PET-OMat-S+D3(BJ) (machine-learned potential) run on Ga8TeSSe6 (space group Cm) finished: unit cell volume = 792.3 Å³, number of atoms in the cell = 32, volume per atom = 24.76 Å³
optB88-vdW run on Cu3TaSe2STe (space group #8) finished: unit cell volume = 379.1 Å³, number of formula units Z = 2
r2SCAN+D3(BJ) run on Mg2Ga2Se3Te2 (space group #164) finished: unit cell volume (Z = 1) = 231.5 Å³, volume per atom = 25.73 Å³
rev-vdW-DF2 run on SiAsH (space group P3m1) finished: unit cell volume (3 atoms) = 58.62 Å³
r2SCAN+rVV10 run on LiNbWO6 (space group R3) finished: unit cell volume (hexagonal axes) = 309.1 Å³, number of atoms in the cell = 27
DFT (r2SCAN) run on K2IrO4 (space group #139) finished: unit cell volume (14 atoms) = 202.2 Å³
r2SCAN+rVV10 run on Cu2Nb2Se3S (space group P212121) finished: unit cell volume = 575.0 Å³, number of formula units Z = 4, volume per atom = 17.97 Å³
DFT-PBEsol run on CaMg2Bi2 (space group #164) finished: unit cell volume = 147.4 Å³, number of formula units Z = 1
r2SCAN+rVV10 run on Sr2SnSe3 (space group #71) finished: unit cell volume = 353.3 Å³, number of formula units Z = 2
rev-vdW-DF2 run on SrPbAsI (space group R3m) finished: unit cell volume (hexagonal axes, Z = 3) = 415.3 Å³
DFT (r2SCAN) run on Ta2Fe (space group #164) finished: unit cell volume (6 atoms) = 93.96 Å³
r2SCAN+U run on LiMnF4 (space group #2) finished: unit cell volume (Z = 3) = 294.1 Å³
optB88-vdW run on Ta3Rh (space group Pm-3n) finished: unit cell volume = 137.4 Å³, number of atoms in the cell = 8
DFT (r2SCAN) run on ZrTiAs (space group I4/mmm) finished: unit cell volume = 212.4 Å³, number of atoms in the cell = 12, volume per atom = 17.70 Å³
hybrid DFT (HSE06) run on NaCu2SbSe4 (space group #121) finished: unit cell volume = 409.1 Å³, number of atoms in the cell = 16
DFT (r2SCAN) run on CaPd2Zn2 (space group #139) finished: unit cell volume (Z = 2) = 186.5 Å³, volume per atom = 18.65 Å³
DFT (r2SCAN) run on Li3PSSe3 (space group #8) finished: unit cell volume = 351.4 Å³, number of atoms in the cell = 16
B3PW91 run on Al4BNAs4 (space group #160) finished: unit cell volume (hexagonal axes) = 550.2 Å³, number of atoms in the cell = 30
r2SCAN+rVV10 run on GeO2 (space group #122) finished: unit cell volume = 185.9 Å³, number of formula units Z = 4
rev-vdW-DF2 run on Al6Se5S (space group P3m1) finished: unit cell volume = 293.8 Å³, number of atoms in the cell = 12
DFT (r2SCAN) run on Li3MgGe3O8 (space group #166) finished: unit cell volume (hexagonal axes, Z = 3) = 433.8 Å³
DFT-PBEsol run on Pb2CuTeO6 (space group I4/m) finished: unit cell volume = 257.7 Å³, number of atoms in the cell = 20
MACE-MPA-0 (machine-learned potential) run on CrHf2NbN4 (space group C2/m) finished: unit cell volume (16 atoms) = 173.3 Å³
DFT-PBEsol run on RbHg2ScTe4 (space group #23) finished: unit cell volume = 591.2 Å³, number of formula units Z = 2